Calculated properties

Pd8BiP2 [C2/m, No. 12] by r2SCAN -> stiffness coefficient c44 31.9 GPa, stiffness coefficient c55 46.4 GPa, stiffness coefficient c66 20.6 GPa, stiffness coefficient c15 -6.0 GPa, stiffness coefficient c25 -14.4 GPa, stiffness coefficient c35 -13.5 GPa
Ca2RuIrGe2 [Ibam], (010) surface, ending in Ca over Ge by r2SCAN -> half the trace of the surface stress tensor (tensile positive) 0.8 N/m
Rb2GeO2S [P-1] by r2SCAN -> size of the S NMR quadrupolar coupling C_Q 26.2 MHz, highest-frequency S NQR line 13.2 MHz
Au2SnBi [P3m1] by LDA (remark: doubtful: it includes the strain energy of another functional's geometry) -> formation enthalpy -0.13 eV per atom
MgTiN2 [R-3m, No. 166] by r2SCANh -> computed bandgap 1.25 eV
ScMgNi2 [Fm-3m, No. 225] by r2SCAN -> bulk modulus K 108 GPa
NaPbCu2Cl6 [P1, No. 1] by r2SCAN+U+rVV10 -> V/N 22.4 Å³/atom
Ga5As3S3 [Pmm2, No. 25], electron transport by HSE06 + spin-orbit coupling -> maximum power factor per unit relaxation time (PF/τ) for Seebeck magnitudes ≥ 100 μV/K at 300 K 2.1 ×10¹⁰ W/(m K² s), maximum power factor per unit relaxation time (PF/τ) for Seebeck magnitudes ≥ 100 μV/K at 600 K 10 ×10¹⁰ W/(m K² s), maximum power factor per unit relaxation time (PF/τ) for Seebeck magnitudes ≥ 100 μV/K at 900 K 24 ×10¹⁰ W/(m K² s)
FeIrZn [Cmcm, No. 63] by r2SCAN -> computed bandgap 0.00 eV
RaThP2 [R-3m, No. 166] by r2SCAN+rVV10 -> V_zz at the P nucleus 0.69 ×10²¹ V/m², (V_xx − V_yy)/V_zz at the P site 0.00
NiIrZnIn [F-43m, No. 216] by r2SCAN -> ω_p 5.80 eV, Fermi velocity v_F (rms) 6.63 ×10⁵ m/s, product of resistivity and mean free path 11.4 ×10⁻¹⁶ Ω m², transport spin polarisation 29 %
Zr4CuAu [P4/mmm] by r2SCAN -> mean interband ε″ (800–2500 nm) 42
ordered CaGa1.5Al0.5 [Fmmm, No. 69] by r2SCAN -> interband part of Im ε(ω) at a photon energy of 0.5 eV 16, interband part of Im ε(ω) at a photon energy of 0.75 eV 13, interband part of Im ε(ω) at a photon energy of 1 eV 9.6, interband part of Im ε(ω) at a photon energy of 1.25 eV 5.4, interband part of Im ε(ω) at a photon energy of 1.5 eV 12, interband part of Im ε(ω) at a photon energy of 2 eV 24
Ba2Sn3Sb [Fmmm] by r2SCAN -> resistivity × MFP, worst axis 34.5 ×10⁻¹⁶ Ω m²
CrGeTe3 [R-3, No. 148] by HSE06 -> computed bandgap 0.83 eV; vs experiment: band gap = 0.6 eV (indirect, approximate)
PbAl2O4 [Ama2], (010) surface, ending in Pb over 2 O, from the bulk band edges by HSE06 -> CBM depth below vacuum 1.39 eV
Y5As4S [Immm, No. 71] by r2SCAN -> hyperbolic bandwidth 0.00 eV, mean interband ε″ (800–2500 nm) 0.71
CdTlAs3O6 [R3, No. 146] by PBEsol -> V/N 19.4 Å³/atom
Mg5(BO3)3F [Pnma, No. 62] by r2SCAN shifted to the HSE06 gap -> n_a(589 nm) 1.61, refractive index at 589 nm for light polarized along b 1.62, real part of the refractive index for E ∥ c at 589 nm 1.63
Pd4Au3Ga [I4/mmm] by r2SCAN -> number of 4d electrons per palladium atom in filled states 9.4, Pd 4d-band center vs. E_F (occupied states) -2.51 eV, number of 5d electrons per gold atom in filled states 9.7, Au 5d-band center vs. E_F (occupied states) -4.12 eV, number of 4s electrons per gallium atom in filled states 1.3, Ga 4s-band center vs. E_F (occupied states) -6.71 eV
Fm-3m LiF(100) on Pnma BeAl2O4(100) by r2SCAN+rVV10 -> ideal work of separation 1.40 J m-2, minimum interfacial distance 1.77 Å, interface dipole -1.30 eV
CaIn2F8 [C2/m] by r2SCAN (remark: elastically unstable) -> stiffness coefficient c11 213 GPa, stiffness coefficient c12 69.2 GPa, stiffness coefficient c13 58.7 GPa, stiffness coefficient c22 218 GPa, stiffness coefficient c23 72.8 GPa, stiffness coefficient c33 162 GPa
TbZn(100) on Zr2Se(010), coincidence cell 3 by r2SCAN+rVV10 -> ideal work of separation 2.66 J m-2, minimum interfacial distance 2.49 Å, Φ(film) − Φ(substrate) 0.550 eV
Pt2AuAl(100) [P4/mmm, No. 123], outermost layer a half-occupied layer of Pt, subsurface AuAl by r2SCAN -> surface energy σ 1.67 J m-2